First-principles data

r2SCAN+rVV10 predicts that trigonal Li$_{2}$Pt(OH)$_{6}$ (lithium hexahydroxyplatinate) (#147) has a molar heat capacity at constant volume at 50 K of 22 J/(mol K), a molar heat capacity at constant volume at 100 K of 68 J/(mol K), a molar heat capacity at constant volume at 200 K of 152 J/(mol K), a molar heat capacity at constant volume at 298 K of 204 J/(mol K), a molar heat capacity at constant volume at 600 K of 279 J/(mol K) and a molar heat capacity at constant volume at 1000 K of 314 J/(mol K). DFT (r2SCAN) predicts that orthorhombic Y$_{3}$Ir$_{2}$Ga$_{2}$ (#57) has an energy above the ground-state hull of 0.0 meV per atom, a cohesive energy E$_{c}$ of 5.52 eV atom⁻¹, a density of states at the Fermi level of 0.53 per eV per atom, a γ$_{bare}$ of 8.75 mJ/(mol K²), a density of 8.92 g cm⁻³ and a formation energy per atom including spin-orbit coupling of -0.900 eV atom⁻¹. PET-MAD, harmonic, on a structure that the potential relaxed and DFT didn't gives monoclinic LuAl$_{3}$O$_{6}$ (#15) a MLIP ratio of the top to the bottom of the first phonon gap (1 if gapless) of 1.03, a MLIP zero-point energy E$_{ZPE}$ of 82.4 meV per atom and a vibrational entropy at 298 K from a machine-learning potential of 151 J/(mol K). PBEsol+DMFT gives tetragonal HfRhPtIn (#119) a Sommerfeld coefficient γ of 1.948 mJ/(mol K²).